When Rb3Tl4Br7 (space group Cmmm, No. 65) is calculated with the Bethe-Salpeter equation (on r²SCAN's bands), the S1 exciton binding energy (BSE) is 0.271 eV, the energy separation from S1 to the first bright excitonic state is 12 meV and the splitting between the lowest singlet and the first non-dark singlet is 0.000 meV.
When Li2MgB4C4 (space group P2/c) (gap: HSE06) is calculated with the Bethe-Salpeter equation (on r²SCAN's bands), the S1 exciton binding energy (BSE) is 0.098 eV, the energy separation from S1 to the first bright excitonic state is 75 meV, the splitting between the lowest singlet and the first non-dark singlet is 75 meV and the ΔEST is 2.9 meV.
We ran the Bethe-Salpeter equation (on r²SCAN's bands) on Sr2ZnS3 (space group Pnma, No. 62) and found that its S1 exciton binding energy (BSE) is 0.206 eV and its splitting between the lowest singlet and the first non-dark singlet is 150 meV.
When (As2)(As4S4) (space group P-4m2, No. 115) is calculated with the Bethe-Salpeter equation (on r²SCAN's bands), the S1 exciton binding energy (BSE) is 0.229 eV and the splitting between the lowest singlet and the first non-dark singlet is 0.000 meV.